Calculated properties

Formula; Space group; Method; Result
monoclinic PRu; #12; r²SCAN; volume of the conventional unit cell (8 atoms) 109.0 Å³
tetragonal Ba2CaCu3O6; #123; r²SCAN; "volume of the unit cell (Z = 1) 177.2 Å³; volume per atom 14.77 Å³"